DFT results

* zincblende InP (space group F-43m), -2% uniaxial strain along [111]: Vashishta (force field) lowest optical phonon at the zone centre (negative if imaginary) 324.6 cm⁻¹